compound; space group; system; method; result
lithium zinc nitride (LiZnN); F-43m, #216; gap: HSE06, wavelength: 589, thickness: 500; r2SCAN+rVV10 with independent particles and HSE06's gap; "difference in optical absorption threshold between polarizations 0.00 eV; linear absorption coefficient at a wavelength of 589 nm 4.29 per μm; photovoltaic efficiency limit for an absorber thickness of 500 nm 23.3 %; IPA optical dielectric constant 5.60"
BaYAuTe3; Cmcm; gap: HSE06, wavelength: 589, thickness: 500; r2SCAN with independent particles and HSE06's gap; "difference in optical absorption threshold between polarizations 0.63 eV; linear absorption coefficient at a wavelength of 589 nm 3.27 per μm; photovoltaic efficiency limit for an absorber thickness of 500 nm 18.4 %; IPA optical dielectric constant 8.61"
chalcopyrite copper aluminum telluride; -; gap: HSE06, wavelength: 800, thickness: 500; r2SCAN with independent particles and HSE06's gap; "difference in optical absorption threshold between polarizations 0.07 eV; linear absorption coefficient at a wavelength of 800 nm 0.00 per μm; photovoltaic efficiency limit for an absorber thickness of 500 nm 15.8 %; IPA optical dielectric constant 7.96"
Si₄OCl₄; Pm, #6; -; r2SCAN+D4 with independent particles and HSE06's gap; difference in optical absorption threshold between polarizations 2.25 eV
RbNaSn2P2; P-3m1; -; r2SCAN with independent particles and HSE06's gap; difference in optical absorption threshold between polarizations 0.85 eV
LiHgO; C2/m; -; r2SCAN with independent particles and HSE06's gap; difference in optical absorption threshold between polarizations 0.96 eV
LiPHF5; P1; gap: HSE06, wavelength: 157, thickness: 500; r2SCAN with independent particles and HSE06's gap; "difference in optical absorption threshold between polarizations 0.38 eV; linear absorption coefficient at a wavelength of 157 nm 0.00 per μm; IPA optical dielectric constant 1.92; Abbe coefficient 117.1"
Li₃LaSbP; P2/m, #10; -; an independent-particle absorption spectrum (r2SCAN, shifted to G0W0's gap); "difference in optical absorption threshold between polarizations 0.52 eV; photovoltaic efficiency limit for an absorber thickness of 500 nm 13.1 %; linear absorption coefficient at a wavelength of 1064 nm 2.60 per μm; birefringence at 1064 nm 0.261; real refractive index (1064 nm) 3.77; calculated optical absorption edge minus bandgap 0.43 eV"
Sr₂NiH₄; C2/c, #15; gap: HSE06, wavelength: 480, thickness: 500; r2SCAN with independent particles and HSE06's gap; "difference in optical absorption threshold between polarizations 0.21 eV; linear absorption coefficient at a wavelength of 480 nm 19.87 per μm; photovoltaic efficiency limit for an absorber thickness of 500 nm 24.1 %; IPA optical dielectric constant 5.44"
KLuO₂; R-3m, #166; gap: HSE06, wavelength: 589, thickness: 500; r2SCAN with independent particles and HSE06's gap; "difference in optical absorption threshold between polarizations 0.16 eV; linear absorption coefficient at a wavelength of 589 nm 0.00 per μm; IPA optical dielectric constant 3.35; Abbe coefficient 44.0"